First-principles data

Within r²SCAN, ZnBa2Se2F2 (space group P-4m2) is found to have a low-frequency dielectric constant of 11.7.